r²SCAN + SOC run on CaCuAs (P6₃/mmc, No. 194), conduction electrons (remark: The undoped crystal's own electrons and holes change the coefficient by 10 μV/K or more up to 10¹⁹ per cm³ at 300 K, up to 10²⁰ at 600 K and up to 10²⁰ at 900 K, and the second set's often at heavier doping and lower temperature too. Those values, of which some even have their sign reversed, hang on the gap, and on giving electrons and holes the same relaxation time. r2SCAN usually makes a gap too narrow. HSE06 gives these bands a gap of 0.48 eV) finished: Seebeck coefficient at 300 K (doping 1e+18 per cm³) = 43 μV/K, Seebeck coefficient at 300 K (doping 1e+19 per cm³) = -206 μV/K, Seebeck coefficient at 300 K (doping 1e+20 per cm³) = -234 μV/K, Seebeck coefficient at 300 K (doping 1e+21 per cm³) = -87 μV/K
DFT (r2SCAN) run on Cd₅S₃Se₂ (Immm, No. 71) (remark: doubtful: it includes the strain energy of another functional's geometry) finished: energy of formation = -0.69 eV per atom
r²SCAN+rVV10 run on KInPaCl₆ (P3̄1c, No. 163) finished: distance to the next valence band of its spin = 0.00 eV, distance to the valence top of the other spin = 1.52 eV
DFT (PBEsol) run on BeGeN₂ (I4̄2d, No. 122) finished: lowest optical phonon at the zone centre (negative if imaginary) = 256.4 cm⁻¹, mean electronic relative permittivity = 5.289, long-wavelength refractive index (mean over directions) = 2.300, birefringence (extraordinary less ordinary index) = 0.017
hybrid DFT (HSE06) run on Rb₂InBiI₆ (R3̄, No. 148), biaxially strained by -3.6% in the (112̄0) plane finished: theoretical band gap = 0.99 eV
rev-vdW-DF2 run on In₂O, two-dimensional (2D) nanosheet, bilayer, 0° twist, In over deeper-lying In finished: work function = 4.53 eV
r²SCAN+rVV10 run on orthorhombic GeSe(100)/orthorhombic P(010) stack finished: work of separation = 0.395 J/m², shortest distance across = 3.47 Å, interface dipole = -0.0595 eV
hybrid DFT (HSE06) run on beta-Nb₃Br₈ finished: sizes of the largest moments within atomic spheres (Nb) = 0.18 μB
HSEsol run on CaReF₆ (R3̄, No. 148), +2% biaxial (112̄0) strain at constant perpendicular cell length finished: net moment = 0.38 μB per atom
r²SCAN+U run on Tl₃Cu₂HgF₉ (C2, No. 5) finished: energy above hull = 16 meV/atom, density = 8.00 g/cm³, formation energy with spin-orbit coupling = -1.821 eV/atom
WC run on Pb₂LaNbO₆ (I4/m, No. 87) (remark: doubtful: it includes the strain energy of another functional's geometry) finished: energy of formation = -2.23 eV per atom
r²SCAN+U+rVV10 run on NaCu₂ZrCl₈ (P1̄, No. 2) finished: other spins edge below the valence band top = 0.73 eV, other spins edge above the conduction band bottom = 2.24 eV